Computed values

Within GGA-PBEsol, tetragonal ScTiPt₂ in #123 (with the lattice vectors of ScTiNi₂) is found to have a bulk resistivity × MFP, basal plane of 5.542 10⁻¹⁶ Ω m² and a ρλ product along [001] of 6.351 10⁻¹⁶ Ω m².

tetragonal ordered Mg₀.₂₅Cd₀.₇₅ in #139 (with the lattice vectors of MgAg₃) was studied in GGA-PBEsol, where its bulk resistivity × MFP, basal plane equals 8.408 10⁻¹⁶ Ω m² and its ρλ product along [001] equals 8.595 10⁻¹⁶ Ω m².

hexagonal ZrNi₂Cu₃ in #191 was studied in GGA-PBEsol, where its bulk resistivity × MFP, basal plane equals 18.02 10⁻¹⁶ Ω m², its ρλ product along [001] equals 7.758 10⁻¹⁶ Ω m², its Poisson's ratio (Hill) equals 0.311, its longitudinal sound velocity vl (polycrystalline) equals 5.694 km s⁻¹, its polycrystalline shear wave velocity equals 2.980 km s⁻¹ and its Debye temperature from elastic wave velocities equals 423.0 K.